| crystal | space group | theory | result |
|---|---|---|---|
| Pd6Sc3LuY2 | No. 71 | PET-OMAD-S (machine-learned potential) | volume of the conventional unit cell 454.3 Å³; number of formula units Z 2; volume per atom 18.93 Å³ |
| RhRu2 | No. 164 | DFT-PBEsol | volume of the conventional unit cell (Z = 2) 80.29 Å³; volume per atom 13.38 Å³ |
| La4Cu2O | I4/mmm | MACE-MPA-0 (machine-learned potential) | volume of the conventional unit cell (14 atoms) 358.1 Å³ |
| EuCmO4 | R-3m | DFT-r2SCAN | volume of the conventional unit cell (hexagonal axes) 237.4 Å³; number of atoms in the cell 18 |
| W6VTi | No. 123 | DFT-r2SCAN | volume of the conventional unit cell 123.8 Å³; number of formula units Z 1 |
| Ca8Rh | Fm-3m | PET-OMat-S (machine-learned potential) | volume of the conventional unit cell 1388 Å³; number of formula units Z 4 |
| FeSi-type manganese silicide | - | MS2 | volume of the conventional unit cell 90.64 Å³; number of formula units Z 4 |
| InZnLiSe3 | No. 8 | DFT-PBEsol | volume of the conventional unit cell 295.2 Å³; number of atoms in the cell 12 |